Calculated properties

Li8Sb2Se [Immm] by DFT (r2SCAN) => energy separation between the two highest valence bands 0.16 eV
SmDyEr2N4 [P2/m] by DFT (r2SCAN) => energy separation between the two highest valence bands 0.00 eV
ZnAl₂GeN₄ [I4̄2m, no. 121] by DFT (r2SCAN) => energy separation between the two highest valence bands 0.00 eV
CsRbSrI₄ [I4mm, no. 107] by r²SCAN+rVV10 => energy separation between the two highest valence bands 0.00 eV
NaMnO₄ [P2₁/c, no. 14] by DFT (r2SCAN) => energy separation between the two highest valence bands 0.00 eV
C₂₀H₁₂F₄N₂ [P2₁/c, no. 14] by r²SCAN+rVV10 => energy separation between the two highest valence bands 0.00 eV
Sc₂O₃ [R3̄c, no. 167] by DFT (r2SCAN) => energy separation between the two highest valence bands 0.00 eV
CsMg₂Zn₂P₃ [P4̄m2, no. 115] by DFT (r2SCAN) => energy separation between the two highest valence bands 0.00 eV